Calculated properties

According to the RPA on a reaction (on r2SCAN's orbitals, with some energies from r2SCAN), wurtzite-derived Mg2SbN3 (reaction: release_N2) (remark: with the correction of another form of a product) has a reaction energy for N2 release in the random phase approximation of -0.12 eV per molecule.